Computed values

When BiRhTe in Pmn21 is calculated with r2SCAN, the reflectance at 450 nm is 54 %, the reflectance at 550 nm is 53 %, the reflectance at 633 nm is 55 % and the reflectance at 650 nm is 55 %.

When Ir2ZnIn in P4/mmm is calculated with r2SCAN, the reflectance at 450 nm is 47 %, the reflectance at 550 nm is 50 %, the reflectance at 633 nm is 50 % and the reflectance at 650 nm is 50 %.

We ran r2SCAN on Mg3Ga3Sn in P63/m and found that its reflectance at 450 nm is 84 %, its reflectance at 550 nm is 83 %, its reflectance at 633 nm is 83 % and its reflectance at 650 nm is 83 %.

We ran r2SCAN on WCoB in Pnma and found that its reflectance at 450 nm is 52 %, its reflectance at 550 nm is 58 %, its reflectance at 633 nm is 59 % and its reflectance at 650 nm is 60 %.

When ScCoSi3 in Cmmm is calculated with r2SCAN, the reflectance at 450 nm is 46 %, the reflectance at 550 nm is 46 %, the reflectance at 633 nm is 44 % and the reflectance at 650 nm is 44 %.

We ran r2SCAN on Mg2PtIn8 in P4/mmm and found that its reflectance at 450 nm is 85 %, its reflectance at 550 nm is 84 %, its reflectance at 633 nm is 84 % and its reflectance at 650 nm is 84 %.

We ran r2SCAN on LaMgAuGa in F-43m and found that its reflectance at 450 nm is 49 %, its reflectance at 550 nm is 62 %, its reflectance at 633 nm is 68 % and its reflectance at 650 nm is 69 %.

We ran r2SCAN+rVV10 on SrRhBi2 in Cmcm and found that its reflectance at 450 nm is 40 %, its reflectance at 550 nm is 46 %, its reflectance at 633 nm is 50 % and its reflectance at 650 nm is 51 %.

We ran r2SCAN on Y2AsO in Pmmn and found that its reflectance at 450 nm is 27 %, its reflectance at 550 nm is 27 %, its reflectance at 633 nm is 23 % and its reflectance at 650 nm is 23 %.

We ran r2SCAN on manganese monoboride (MnB) in I41/amd and found that its reflectance at 450 nm is 50 %, its reflectance at 550 nm is 55 %, its reflectance at 633 nm is 55 % and its reflectance at 650 nm is 55 %.

We ran r2SCAN on Cu3Zn2Si in P63/mmc and found that its reflectance at 450 nm is 69 %, its reflectance at 550 nm is 67 %, its reflectance at 633 nm is 66 % and its reflectance at 650 nm is 65 %.

We ran r2SCAN on Ni2PdZn8 in C2/m and found that its reflectance at 450 nm is 58 %, its reflectance at 550 nm is 55 %, its reflectance at 633 nm is 57 % and its reflectance at 650 nm is 58 %.

When RbKZn2BiAs in P3m1 is calculated with r2SCAN+rVV10, the reflectance at 450 nm is 36 %, the reflectance at 550 nm is 35 %, the reflectance at 633 nm is 31 % and the reflectance at 650 nm is 30 %.

When Ca2AgAu in P21/m is calculated with r2SCAN, the reflectance at 450 nm is 56 %, the reflectance at 550 nm is 58 %, the reflectance at 633 nm is 59 % and the reflectance at 650 nm is 61 %.

We ran r2SCAN on Ta4W3 in Cm and found that its reflectance at 450 nm is 50 %, its reflectance at 550 nm is 53 %, its reflectance at 633 nm is 54 % and its reflectance at 650 nm is 54 %.

We ran r2SCAN on NbPd2Zn in P4/mmm and found that its reflectance at 450 nm is 48 %, its reflectance at 550 nm is 57 %, its reflectance at 633 nm is 60 % and its reflectance at 650 nm is 61 %.

When ScMg2SnC in P4/mmm is calculated with r2SCAN, the reflectance at 450 nm is 41 %, the reflectance at 550 nm is 40 %, the reflectance at 633 nm is 48 % and the reflectance at 650 nm is 51 %.

When BaPt2Sb2 in C2/m is calculated with r2SCAN+rVV10, the reflectance at 450 nm is 36 %, the reflectance at 550 nm is 43 %, the reflectance at 633 nm is 47 % and the reflectance at 650 nm is 48 %.

We ran r2SCAN on Hf2BC in Cmcm and found that its reflectance at 450 nm is 41 %, its reflectance at 550 nm is 45 %, its reflectance at 633 nm is 44 % and its reflectance at 650 nm is 44 %.

We ran r2SCAN on YbAg3Al2 in Cmmm and found that its reflectance at 450 nm is 50 %, its reflectance at 550 nm is 54 %, its reflectance at 633 nm is 57 % and its reflectance at 650 nm is 58 %.

When Ru2MnGa in P4/mmm is calculated with r2SCAN, the reflectance at 450 nm is 54 %, the reflectance at 550 nm is 57 %, the reflectance at 633 nm is 59 % and the reflectance at 650 nm is 59 %.

We ran r2SCAN on Pd2Pt3Zn4 in P-3m1 and found that its reflectance at 450 nm is 50 %, its reflectance at 550 nm is 59 %, its reflectance at 633 nm is 64 % and its reflectance at 650 nm is 65 %.

When Ru3AlGe2 in Cmmm is calculated with r2SCAN, the reflectance at 450 nm is 50 %, the reflectance at 550 nm is 41 %, the reflectance at 633 nm is 37 % and the reflectance at 650 nm is 35 %.

We ran r2SCAN on GaAl in P-1 and found that its reflectance at 450 nm is 93 %, its reflectance at 550 nm is 93 %, its reflectance at 633 nm is 93 % and its reflectance at 650 nm is 93 %.

We ran r2SCAN+rVV10 on AuGa2Se4 in P-42m and found that its reflectance at 450 nm is 24 %, its reflectance at 550 nm is 20 %, its reflectance at 633 nm is 18 % and its reflectance at 650 nm is 18 %.

We ran r2SCAN on Mg4CuAu3 in R-3m and found that its reflectance at 450 nm is 85 %, its reflectance at 550 nm is 87 %, its reflectance at 633 nm is 86 % and its reflectance at 650 nm is 85 %.

We ran r2SCAN on Ba2Au3In4Sn in P-4m2 and found that its reflectance at 450 nm is 52 %, its reflectance at 550 nm is 54 %, its reflectance at 633 nm is 59 % and its reflectance at 650 nm is 60 %.

We ran r2SCAN on Ba3In8Sn3 in Immm and found that its reflectance at 450 nm is 66 %, its reflectance at 550 nm is 64 %, its reflectance at 633 nm is 63 % and its reflectance at 650 nm is 63 %.

We ran r2SCAN+rVV10 on NbTeSe4 in C2/c and found that its reflectance at 450 nm is 41 %, its reflectance at 550 nm is 45 %, its reflectance at 633 nm is 46 % and its reflectance at 650 nm is 47 %.

We ran r2SCAN+U on Cu3CoO6 in Cmmm and found that its reflectance at 450 nm is 43 %, its reflectance at 550 nm is 44 %, its reflectance at 633 nm is 44 % and its reflectance at 650 nm is 44 %.

We ran r2SCAN on In8Ga in I4/mmm and found that its reflectance at 450 nm is 90 %, its reflectance at 550 nm is 89 %, its reflectance at 633 nm is 90 % and its reflectance at 650 nm is 90 %.

We ran r2SCAN on NbGa2 in Pnma and found that its reflectance at 450 nm is 49 %, its reflectance at 550 nm is 52 %, its reflectance at 633 nm is 50 % and its reflectance at 650 nm is 50 %.